DFT results

We ran DFT (PBEsol) on Sn₂SbI (P6̄m2, no. 187) and found that its cell volume V is 130.9 Å³ and its number of formula units Z is 1.
We ran DFT (r2SCAN) on Sn₃CdAg₇GdTe₄Se₈ (P1, no. 1) and found that its cell volume V (Z = 1) is 707.3 Å³.
When SnCuPdSc (F4̄3m, no. 216) is calculated with DFT (r2SCAN), the cell volume V is 270.2 Å³ and the number of formula units Z is 4.
When Pt₂Ca₂Si (C2/c, no. 15) is calculated with r2SCAN+rVV10, the unit cell volume (Z = 4) is 407.8 Å³.